First-principles data

| crystal | space group | system | method | remark | r2SCAN dissociative adsorption energy of CO$_{2}$ (adjacent fragments) [eV] |
|---|---|---|---|---|---|
| Ca$_{2}$Hg$_{7}$ | P-3m1 | (0001)-oriented surface | DFT (r2SCAN) | on (0001), C nearest to Hg, O to Ca and Hg | 1.66 |
| D019 Co$_{3}$Pt | - | (0001)-oriented surface | DFT (r2SCAN) | on (0001), next to Co | -0.43 |